DFT results

HISS+SOC gives Ti2WMoS2Se6 [Pmm2] a theoretical band gap of 0.00 eV. r2SCAN predicts that GaZr4C2 [Cmcm] has a colour CIELAB (L*) of 71, a colour CIELAB (a*) of 0.00, a colour CIELAB (b*) of -2 and a colour CIELAB (C*) of 2.